DFT results

crystal; symmetry; system; theory; result
Ti₂GaSi; P2₁/m, #11; -; r2SCAN; "interband contribution to ε_2 at 3 eV 13; interband contribution to ε_2 at 5 eV 9.9"
Cd₂Ge₂PAs₃; C2, #5; silicon incorporated on the arsenic sublattice (Si_As) (site 1 of 2), 1 in 12; MGGAC; "total magnetization of the cell 0.999 Bohr magnetons; maximum spin magnetic moment on a single atom 0.192 Bohr magnetons"